Simulation summary

HSE06+SOC gives tetragonal Bi3O2S3 (I4/mmm) a S_undoped(300 K) of -466 μV/K, a S_undoped(600 K) of -243 μV/K and a S_undoped(900 K) of -165 μV/K.
HSE06+SOC gives Pt5InAs (P4/mmm) a S_undoped(300 K) of -2 μV/K, a S_undoped(600 K) of -4 μV/K and a S_undoped(900 K) of -6 μV/K.